Calculated properties

Within PBEsol, diplatinum silicide (Pt2Si) in Fm-3m, #225 is found to have a cell volume V (12 atoms) of 183.0 Å³.

cobalt(II) telluride (CoTe) in P63/mmc, #194 was studied in r2SCAN, where its unit cell volume (Z = 2) equals 74.64 Å³.